DFT results

formula & space group & theory & result \\
\hline
IrRuSrO6 & #149 & optB88-vdW & unit cell volume (9 atoms) 125.2 Å³ \\
SnGaFe6 & #225 & PBE & unit cell volume (Z = 4) 416.0 Å³ \\